PBEsol+DMFT run on VTa₂ (space group #164) finished: Sommerfeld constant = 13.161 mJ/(mol K²)
PBEsol+DMFT run on CuAu-type NiPt finished: Sommerfeld constant = 14.276 mJ/(mol K²) [lab value: Pt0.5Ni0.5 (alloy, disordered fcc, Fm-3m): Sommerfeld coefficient 12.81 mJ/(mol K²) (polycrystal, disordered, low-temperature specific heat)]
PBEsol+DMFT run on YRuZn₂ (space group #139) finished: Sommerfeld constant = 3.636 mJ/(mol K²)
PBEsol+DMFT run on Ti₂MoSe₂Te₄ (space group #156), at the lattice parameters of Ta₂MoSe₂Te₄ finished: Sommerfeld constant = 10.125 mJ/(mol K²)